Simulation summary

| compound | space group | functional | cell volume (Z = 1) [Å³] |
|---|---|---|---|
| SnCa3Se4 | #47 | r2SCAN+rVV10 | 210.2 |